First-principles data

r²SCAN+rVV10 gives the (001) surface of Hg3BeTe4 (I-42m) a surface ionization potential of 5.09 eV.

r²SCAN+U gives Ba8V7O22 (C2/m) a shear modulus of 45 GPa and a modulus of elasticity of 116 GPa.

r²SCAN+rVV10 gives tetragonal Zn3BeTe4 (zinc beryllium telluride) (I-42m) (evaluated at temperature T = 600 K) a heat-carrier mean free path (median) of 180 nm, a median heat-carrier speed of 2.1 km/s and a median lifetime of heat-carrying phonons of 77 ps.

DFT-r2SCAN predicts that orthorhombic Cu3TaSe2S2 (Cmm2) (evaluated at temperature T = 600 K) has a frequency at 50% cumulative lattice thermal conductivity for 100 nm grains of 44 1/cm and a frequency at 90% cumulative lattice thermal conductivity for 100 nm grains of 70 1/cm.

DFT-r2SCAN gives trigonal intermetallic Ag2Zn3 (P-3m1) an atomic volume of 17.2 Å^3/atom.

DFT-r2SCAN gives orthorhombic In3GaAs2Sb2 (Pmm2) (uniaxially strained by -0.5% along [010]) a longest As–neighbour distance in the first coordination sphere of 2.667 Å and a mean ε_trans of 0.129 %.

r²SCAN+U gives Sr6MnIn(BO3)6 (P-1) a vib. free energy (50 K) of 88 meV per atom, a vib. free energy (100 K) of 86 meV per atom, a vib. free energy (200 K) of 77 meV per atom, a vib. free energy (298 K) of 61 meV per atom, a vib. free energy (600 K) of -19 meV per atom and a vib. free energy (1000 K) of -177 meV per atom.

DFT-r2SCAN predicts that monoclinic AgPdAs2O7 (C2) has an elastic stiffness constant C46 of -15.8 GPa.

DFT-r2SCAN gives monoclinic NaLi2HgF8 (sodium lithium mercury fluoride) (P2/m) a V_zz(Na) of -1.21 ×10²¹ V/m², a quadrupole asymmetry parameter for sodium of 0.83, an abs(C_Q) for Na of 3.05 MHz, a frequency of the uppermost Na NQR line of 1.69 MHz, a V_zz(Li) of 0.077 ×10²¹ V/m² and a quadrupole asymmetry parameter for lithium of 0.01.

r²SCAN+rVV10 predicts that CuPt-ordered InGaSb2 has a bulk-to-shear modulus ratio of 1.84, a longitudinal speed of sound of 3.90 km/s, a transverse sound velocity of 2.19 km/s, a mean sound velocity v_m of 2.43 km/s, a Debye temperature T_D of 229 K and a minimum lattice thermal conductivity of 0.46 W m⁻¹ K⁻¹.

r²SCAN+D4 predicts that triclinic C6H6In2Br2Se4 (P-1) (external pressure of 1 GPa) has a calculated VBM–CBM gap of 3.06 eV.

DFT-r2SCAN predicts that Si3As4 (P-43m) (at 300 K) has a lattice thermal conductivity of 21 W m⁻¹ K⁻¹, a κ_lat without phonon-isotope scattering of 21 W m⁻¹ K⁻¹, a polycrystalline lattice thermal conductivity (100 nm grain size) of 11 W m⁻¹ K⁻¹, a thermal diffusivity of the lattice of 12 mm²/s, an isochoric volumetric heat capacity of 1.70 MJ/(m³ K) and a heat-capacity-weighted anharmonic phonon linewidth as a percentage of frequency of 0.43.

PET-OMat-S (machine-learned potential) gives tetragonal intermetallic Rh2MgIn (P4/mmm) a min. optical phonon freq. at Γ (imag. as negative) of 128.0 1/cm.

r²SCAN+rVV10 gives monoclinic In2CrGeSe6 (C2/c) an abs(C_Q) for Cr of 3.49 MHz, a frequency of the uppermost Cr NQR line of 1.97 MHz, a V_zz(Ge) of -4.04 ×10²¹ V/m², a quadrupole asymmetry parameter for germanium of 0.10, an abs(C_Q) for Ge of 19.1 MHz and a frequency of the uppermost Ge NQR line of 3.19 MHz.

r²SCAN+U predicts that monoclinic Cs3NaPu2I9 (cesium sodium plutonium iodide) (C2/m) has a mean Bader effective charge Q_B of Cs of 0.88 e, a mean Bader effective charge Q_B of Na of 0.87 e, a mean Bader effective charge Q_B of Pu of 1.62 e and a mean Bader effective charge Q_B of I of -0.75 e.

DFT-r2SCAN predicts that tetragonal RbNa2SbO4 (I-42m) ((001)-plane biaxial strain: +3%) has a min. optical phonon freq. at Γ (imag. as negative) of 96.94 1/cm, a ⟨ε_∞⟩ of 2.691, a directionally averaged long-wavelength refractive index of 1.641 and an extraordinary minus ordinary refractive index of 0.015.

BEEF-vdW gives tetragonal intermetallic BaPdPb3 (I4mm) (remark: doubtful) a density of states N(E) averaged over approximately E_F ± 0.2 eV of 0.418 states/eV per atom.

DFT-r2SCAN predicts that Ti4Mo3Pt (Pmmm) has an absorption cross section per particle volume (C_abs/V) for a small sphere immersed in water, 400 to 700 nm of 13 μm²/μm³ and an absorption cross section per particle volume (C_abs/V) for a small sphere immersed in water, 700 to 1350 nm of 4.3 μm²/μm³.

DFT (LDA) predicts that trigonal InGa5P2Sb4 (P3m1) (at the lattice parameters of InGa5P2As4) has a density of states N(E) averaged over approximately E_F ± 0.4 eV of 0.106 states/eV per atom.

r²SCAN+rVV10 gives a rhombohedral Bi2Te2S(0001)/PuBr3-type DyCl3(010) junction an interfacial work of separation of 0.20 J/m^2, a minimum distance across the interface d_min of 3.73 Å and an interfacial dipole of 0.03 eV.

r²SCAN+rVV10 gives a monoclinic B4C(010)/tetragonal LaCuOSe(101) junction a minimum distance across the interface d_min of 1.41 Å.

DFT-r2SCAN predicts that monoclinic Ni7In2GaAs2 (nickel indium gallium arsenide) (C2/m) has an electronic DOS at the Fermi energy of 0.37 per eV per atom.

DFT-r2SCAN predicts that tetragonal Re3Si4 (rhenium silicide) (I4/mmm) (external pressure of 8 GPa) has a min. optical phonon freq. at Γ (imag. as negative) of 74.11 1/cm.

r²SCAN + SOC gives orthorhombic KLiY2O4 (potassium lithium yttrium oxide) (Cmcm) a VB spin splitting of 0.00 meV, a valence-band spin-splitting constant of 0.00 eV Å, a conduction band spin-splitting energy of 0.00 meV and a conduction-band spin-splitting constant α of 0.00 eV Å.

DFT-r2SCAN gives orthorhombic intermetallic Ni14RhCu (Amm2) a total magnetic moment per atom of 0.68 μ_B/atom.

DFT-r2SCAN gives orthorhombic intermetallic CuAl3 (Pnma) a real part of the relative permittivity at 633 nm of -28 and an absorptive part ε_2 of the complex permittivity for 633 nm light of 44.

DFT-r2SCAN gives Ho2Ni2Sn (P4/mbm) a shear modulus of 39.1 GPa, a modulus of elasticity of 103 GPa, a Poisson ratio of 0.32, a mass per unit volume of 9.78 g/cm3, an incompressibility K of 96.4 GPa and a universal anisotropic index of 0.42.

the study of adsorption in the RPA (on RPBE's orbitals and structures) gives the (0001) face of hexagonal NbAlB4 (niobium aluminum boride) (P6/mmm) a ΔE_RPA(top − best non-top site) for CO of 0.57 eV.

DFT-r2SCAN predicts that Y2AuSn3 (Fmmm) has an imaginary part of the interband dielectric function at 0.5 eV of 59, an imaginary part of the interband dielectric function at 0.75 eV of 30, an imaginary part of the interband dielectric function at 1 eV of 31, an imaginary part of the interband dielectric function at 1.25 eV of 30, an imaginary part of the interband dielectric function at 1.5 eV of 29 and an imaginary part of the interband dielectric function at 2 eV of 25.

DFT-r2SCAN gives monoclinic Gd4VO4Se4 (C2/m) a VB effective density of states at 300 K of 3e+20 cm⁻³, a spacing between the uppermost valence band and the next one of like spin of 0.01 eV and an absolute energy difference between the majority- and minority-spin VBMs of 0.03 eV.

DFT-HSE06 gives cubic intermetallic HfNiIrIn (F-43m) a calculated smallest direct gap of 0.92 eV.

r²SCAN with HSE06 band edges gives a N atom occupying a S lattice site (N_S) in orthorhombic CdZn4Se4S (Imm2) (at the chemical potential limit most favorable to the defect) (remark: further charges may be stable) a formation energy E_f of the defect with charge +1 for a Fermi level at the top of the valence band of 3.64 eV and a formation energy E_f of the defect with charge -1 for a Fermi level at the top of the valence band of 3.15 eV.